Computed values

| Formula | Space group | Theory | Result |
|---|---|---|---|
| RuCuAl2 | No. 99 | revTPSS | cell volume V 157.1 Å³; number of formula units Z 3; volume per atom 13.09 Å³ |
| rock salt MnO | No. 225 | PBE0 | cell volume V (8 atoms) 86.88 Å³; volume per atom 10.86 Å³ |
| MgMn2Ga2Ge | No. 129 | r2SCAN+rVV10 | cell volume V (Z = 2) 196.9 Å³ |
| ordered Cd0.8Hg0.2Te | No. 44 | DFT-PBE | cell volume V (20 atoms) 730.7 Å³ |
| As5P3 | No. 156 | rVV10 | cell volume V (Z = 1) 193.5 Å³; volume per atom 24.18 Å³ |
| PuOF2 | No. 15 | DFT-r2SCAN | cell volume V 258.7 Å³; number of atoms in the cell 16; volume per atom 16.17 Å³ |
| W4As3Te2I3 | No. 6 | PBE+D3(BJ) | cell volume V 275.8 Å³; number of formula units Z 1 |
| Ca3Ag2Zn2P4 | No. 164 | PET-OMat-S (machine-learned potential) | cell volume V (Z = 1) 227.0 Å³; volume per atom 20.64 Å³ |